Simulation summary

LaTiOSe2 in C2/m was studied in r2SCAN, where its electrons per atom (filled shells, O 2p) equals 4.8, its band centre from the valence band top (filled shells, O 2p) equals -4.81 eV, its electrons per atom (filled shells, Se 4p) equals 4.6 and its band centre from the valence band top (filled shells, Se 4p) equals -3.33 eV.
Within r2SCAN, Ta5NbMo6 in Immm ((100) biaxial strain, ε = -4.5%) is found to have a density of states within about 0.4 eV of the Fermi level of 0.636 states/eV per atom, an energy relative to the unstrained cell of 83.26 meV/atom and a mean in-plane stress, positive in tension of -19.93 GPa.
YInSe3 in P21/m was studied in HSE06, where its theoretical band gap equals 2.22 eV.
HgCd4O5 in I4/m was studied in r2SCAN, where its absorption of a small sphere in water (400 to 700 nm) equals 8.2 μm²/μm³ and its absorption of a small sphere in water (700 to 1350 nm) equals 0.74 μm²/μm³.
L12 MnZn3 in Pm-3m was studied in r2SCAN (remark: not the ground state), where its lowest optical phonon at the zone centre (negative if imaginary) equals 145.9 cm⁻¹.
MgW2O6 in Pmn21 was studied in r2SCAN+U and HSE06, where its highest polar longitudinal frequency equals 866 cm-1.
amorphous In87Zn13 oxide was studied in r2SCAN+rVV10 (remark: a learned potential made the glass), where its Cahill-Pohl minimum thermal conductivity at 300 K equals 0.89 W/(m K), its Cahill-Pohl minimum thermal conductivity at high temperature equals 0.99 W/(m K), its longitudinal speed of sound equals 5.02 km/s and its transverse speed of sound equals 2.47 km/s.
A substitutional antimony impurity at the magnesium site (Sb_Mg) in RbMgCl3 in Pm-3m (sublattice concentration 1/7) was studied in HSE06 (remark: doubtful: it includes the strain energy of another functional's geometry), where its substitution energy equals 6.07 eV.